Simulation summary

At the r²SCAN+D4 level, C2NS2Br3 in No. 11 shows a conventional cell volume of 421.3 Å³ and a number of formula units Z of 2.

According to HSE, scheelite-type barium tungstate in No. 88 has a conventional cell volume of 407.4 Å³ and a number of formula units Z of 4.

At the GGA-PBEsol level, Hf6NiPt in Pm-3 shows a conventional cell volume of 148.9 Å³ and a number of atoms in the cell of 8.

At the r²SCAN+D4 level, mercury sulfide in No. 194 shows a conventional cell volume of 101.9 Å³ and a number of formula units Z of 2.

According to r²SCAN+D3(BJ)-ATM, SrBiBO4 in No. 12 has a conventional cell volume (28 atoms) of 393.1 Å³.

According to LDA, carbon in No. 69 has a conventional cell volume (8 atoms) of 68.60 Å³ and a volume per atom of 8.575 Å³.

At the PET-OMat (a learned potential that was trained on PBE), at its own relaxed structure and not DFT's level, B20 RuGe in No. 198 shows a conventional cell volume (Z = 4) of 117.0 Å³.

According to OFR2, CeRu2Si2 in No. 139 has a conventional cell volume of 167.3 Å³ and a number of formula units Z of 2.